Ag2C2O5 (space group P1); DFT (r2SCAN); unit cell volume: 109.7 Å³; number of formula units Z: 1